Calculated properties

## CoRuP2 [No. 11]
r2SCAN results
rigidity modulus: 108 GPa
elastic modulus (E): 276 GPa
Poisson ratio (ν): 0.28
crystallographic density Dx: 7.35 g/cm^3
bulk modulus under hydrostatic loading: 207 GPa
elastic anisotropy index Aᵁ: 0.27

## Al3O4(OH) [No. 9]
r2SCAN results
rigidity modulus: 149 GPa
elastic modulus (E): 361 GPa

## ZrPS [No. 71]
r2SCAN results
rigidity modulus: 76.4 GPa
elastic modulus (E): 189 GPa
Poisson ratio (ν): 0.24
crystallographic density Dx: 4.70 g/cm^3
bulk modulus under hydrostatic loading: 117 GPa
elastic anisotropy index Aᵁ: 0.31

## O3-sodium chromite
r2SCAN+U results
rigidity modulus: 92 GPa
elastic modulus (E): 225 GPa

## MnScInTe3 [Cmcm]
r2SCAN+rVV10 results
rigidity modulus: 13.7 GPa
elastic modulus (E): 35.6 GPa
Poisson ratio (ν): 0.30
crystallographic density Dx: 5.69 g/cm^3
bulk modulus under hydrostatic loading: 28.3 GPa
elastic anisotropy index Aᵁ: 4.2

## YThCrCoSi4 [No. 59]
r2SCAN results
rigidity modulus: 76 GPa
elastic modulus (E): 188 GPa

## Cs5SbTe4O4F26 [No. 1]
r2SCAN results
rigidity modulus: 6 GPa
elastic modulus (E): 16 GPa

## TlIn3 [No. 123]
r2SCAN results
rigidity modulus: 4 GPa
elastic modulus (E): 12 GPa

## Nb9Te8 [No. 1]
r2SCAN results
rigidity modulus: 31.1 GPa
elastic modulus (E): 77.1 GPa
Poisson ratio (ν): 0.24
crystallographic density Dx: 7.48 g/cm^3
bulk modulus under hydrostatic loading: 46.8 GPa

## SrCa3Au [No. 8]
r2SCAN results
rigidity modulus: 8.9 GPa
elastic modulus (E): 23.4 GPa
Poisson ratio (ν): 0.31
crystallographic density Dx: 3.62 g/cm^3
bulk modulus under hydrostatic loading: 20.6 GPa
elastic anisotropy index Aᵁ: 1.4

## C8H7O2RbTe [No. 14]
r2SCAN+rVV10 results
rigidity modulus: 6.2 GPa
elastic modulus (E): 16.1 GPa
Poisson ratio (ν): 0.30
crystallographic density Dx: 2.42 g/cm^3
bulk modulus under hydrostatic loading: 12.7 GPa
elastic anisotropy index Aᵁ: 1.0

## Y3InC2 [No. 63]
r2SCAN results
rigidity modulus: 24 GPa
elastic modulus (E): 64 GPa